Computed values

| crystal | space group | functional | remark | result |
|---|---|---|---|---|
| Ga₃Al₃N₅P | P3m1, No. 156 | DFT-PBE | - | volume of the conventional unit cell 149.7 Å³; number of atoms in the cell 12 |
| CH₄O₃Se | P-1, No. 2 | r2SCAN+rVV10 | - | unit-cell volume (Z = 2) 193.5 Å³ |
| Cs₂AgRhCl₆ | Fm-3m, No. 225 | PET-OMat-S (machine-learned potential) | - | volume of the unit cell 1099 Å³; number of atoms in the cell 40 |
| FrGaO2 | I-42d | r2SCAN0 | - | unit-cell volume 291.9 Å³; number of atoms in the cell 16 |
| YMnInO₅ | C2/m, No. 12 | r2SCAN+U | - | cell volume V (32 atoms) 395.8 Å³ |
| RbTl₂CrBr₆ | R-3, No. 148 | r2SCAN+U+rVV10 | - | unit cell volume (hexagonal axes, 30 atoms) 1006 Å³; volume per atom 33.53 Å³ |
| Ba₂Pt₄InBi₃ | P-4m2, No. 115 | r2SCAN+rVV10 | - | unit cell volume (10 atoms) 255.1 Å³ |
| Ce₂Co₃Ga₅ | Ibam, No. 72 | DFT-r2SCAN | - | volume of the conventional unit cell 679.2 Å³; number of atoms in the cell 40 |
| VTiTaC₃ | Imm2, No. 44 | DFT-PBEsol | - | volume of the conventional unit cell (12 atoms) 119.1 Å³; volume per atom 9.924 Å³ |
| HgZn2Se2Te | P3m1 | DFT-HSE06 | - | cell volume (Z = 1) 162.5 Å³ |
| CaSc₂ZrO₆ | R32, No. 155 | MACE-MPA-0 (machine-learned potential) | - | unit cell volume (hexagonal axes) 376.7 Å³; number of atoms in the cell 30; volume per atom 12.56 Å³ |
| Ta2WAl | P4/mmm | DFT-r2SCAN | - | unit cell volume 67.25 Å³; number of formula units Z 1 |
| AuAg₂Zn | P4/mmm, No. 123 | DFT-HSE06 | - | unit-cell volume (4 atoms) 67.29 Å³ |
| InPbSb₂ | R-3m, No. 166 | HISS | - | unit cell volume (hexagonal axes, Z = 3) 350.1 Å³ |
| AgMg₂InSe₄ | Pmn2₁, No. 31 | DFT-r2SCAN | - | unit-cell volume (16 atoms) 434.2 Å³; volume per atom 27.14 Å³ |
| Ba₃Cu₂Ga | C2/m, No. 12 | DFT-r2SCAN | - | cell volume (24 atoms) 863.5 Å³ |
| AlTaVO₆ | P4₂nm, No. 102 | r2SCAN+U | - | unit-cell volume (Z = 2) 182.0 Å³ |
| Mn₃Pb | Pm-3m, No. 221 | PET-OMat-S (machine-learned potential) | not the ground state | conventional cell volume (Z = 1) 66.90 Å³ |
| UCu₂P₂ | P-3m1, No. 164 | DFT-r2SCAN | - | cell volume V 84.35 Å³; number of formula units Z 1 |
| V₆CN₂ | P312, No. 149 | r2SCAN+SOC | - | volume of the conventional unit cell 94.13 Å³; number of atoms in the cell 9 |
| CaCdGe | P-62m, No. 189 | DFT-PBE | - | conventional cell volume 212.8 Å³; number of atoms in the cell 9 |
| S | P3₂21, No. 154 | r2SCAN+D3(BJ) | - | unit cell volume (3 atoms) 74.46 Å³; volume per atom 24.82 Å³ |
| Mn₂SnSe₄ | C2/m, No. 12 | DFT-r2SCAN | - | unit cell volume (Z = 2) 346.5 Å³ |
| MgCd2STe2 | P3m1 | r2SCAN+D4 | - | unit cell volume 185.3 Å³; number of formula units Z 1; volume per atom 30.88 Å³ |